First-principles data

compound, space group, theory, remark, result
LiK2F3, C2/c, HSE, -, unit cell volume 391.7 Å³; number of formula units Z 4
SbVS4, C2/m, rVV10, -, unit-cell volume 256.3 Å³; number of formula units Z 2; volume per atom 21.36 Å³
Ni7W, P-6m2, GGA-PBEsol, -, cell volume (Z = 1) 87.63 Å³; volume per atom 10.95 Å³
alpha-quartz SiO2, P3221, LAK, -, volume of the unit cell 112.8 Å³; number of formula units Z 3
Na3K2SiP3, P21/c, LAK, -, volume of the unit cell (36 atoms) 832.7 Å³
Ni4Co2FeMn, Pmm2, MEAM (force field), -, volume of the unit cell (8 atoms) 90.02 Å³
MoWSe4, P-6m2, GFN1-xTB (tight binding), doubtful: it relaxed to a cell whose proportions differ from the given one's by over 8%, unit-cell volume 116.1 Å³; number of formula units Z 1
CrWSr2O6, P4/mmm, SCAN, -, volume of the unit cell 121.2 Å³; number of formula units Z 1; volume per atom 12.12 Å³
Be2MgS3, Cc, PET-MAD-S 1.6 (machine-learned potential), -, unit cell volume (Z = 4) 405.0 Å³; volume per atom 16.88 Å³
TlV3Nb2, Amm2, GGA-PBEsol, -, cell volume (12 atoms) 192.6 Å³
2H-WSe2, -, rev-vdW-DF2, -, volume of the unit cell 123.7 Å³; number of formula units Z 2
Ga2Cu3, C2/m, PET-OMAD-S (machine-learned potential), -, volume of the conventional unit cell (Z = 2) 126.9 Å³; volume per atom 12.69 Å³
MnCo2Se4, Fd-3m, r²SCAN, -, volume of the unit cell (56 atoms) 1055 Å³
Ta2AsP3, P1, DFT-LDA, -, unit cell volume (6 atoms) 95.08 Å³
Be5O2N2, P63/mmc, r²SCAN, -, unit-cell volume (18 atoms) 123.8 Å³; volume per atom 6.880 Å³
ZnHgAl, P4/nmm, optPBE-vdW, -, unit-cell volume (Z = 2) 120.8 Å³